First-principles data

1. ordered In0.25Ga0.75Sb0.75As0.25 (space group R3m, #160), -1% [11-20] uniaxial strain: vdW-DF2 energy difference ΔE with respect to the unstrained lattice 0.604 meV per atom, σ (uniaxial, tension positive) -0.571 GPa
2. ordered ZnS0.5Te0.5 (space group P-4m2, #115), -1.6% [001] uniaxial strain: GGA-PBEsol energy difference ΔE with respect to the unstrained lattice 1.046 meV per atom, σ (uniaxial, tension positive) -0.738 GPa
3. AsNiSc (space group F-43m, #216), -0.5% biaxial strain parallel to (001): GGA-PBEsol energy difference ΔE with respect to the unstrained lattice 0.677 meV per atom, mean in-plane stress σ_∥ (positive = tensile) -1.232 GPa
4. Ga2InSe2Te (space group P3m1, #156), +1% biaxial strain parallel to (0001): PET-OMAD-S+D3(BJ) (machine-learned potential) energy difference ΔE with respect to the unstrained lattice 1.496 meV per atom, mean in-plane stress σ_∥ (positive = tensile) 0.896 GPa
5. GaAl6BN8 (space group P-4m2), +2% biaxial strain in the (001) plane, other dimensions held: GGA-PBEsol energy difference ΔE with respect to the unstrained lattice 11.16 meV per atom, mean in-plane stress σ_∥ (positive = tensile) 8.835 GPa
6. Ga2GeTe (space group I-42d, #122), +2% biaxial strain parallel to (001): GGA-PBEsol energy difference ΔE with respect to the unstrained lattice 5.230 meV per atom, mean in-plane stress σ_∥ (positive = tensile) 1.550 GPa
7. CoFe3MnNi (space group P4mm, #99), +1.6% (001) biaxial strain, out-of-plane dimension fixed: MEAM (force field) energy difference ΔE with respect to the unstrained lattice 6.511 meV per atom, mean in-plane stress σ_∥ (positive = tensile) 5.346 GPa
8. AsIn3S3 (space group Cm, #8), +1.5% [001] uniaxial strain: r²SCAN energy difference ΔE with respect to the unstrained lattice 0.956 meV per atom, σ (uniaxial, tension positive) 0.728 GPa